Simulation summary

* UO2Br [Cmcm, orthorhombic]: HSE06 calculated layer band gap 2.96 eV
* NaH4I [Immm, orthorhombic]: r2SCAN+rVV10 (remark: The exfoliation energy lies outside the usual range, so it may be wrong) calculated layer band gap 5.20 eV, calculated layer band gap with spin-orbit coupling 5.05 eV
* V3TaSe8 [R-3m, rhombohedral]: r2SCAN+rVV10 calculated layer band gap 0.00 eV
* ZrSeSBr2 [P-1, triclinic]: HSE06 calculated layer band gap 2.49 eV
* La6Co2Pd [P-31m]: r2SCAN+rVV10 calculated layer band gap 0.00 eV
* IrF3 [C2/m, monoclinic]: HSE06 calculated layer band gap 4.02 eV
* LaBr2 [P63/mmc, hexagonal]: r2SCAN+rVV10 calculated layer band gap 0.90 eV, calculated layer least direct gap within one spin 1.39 eV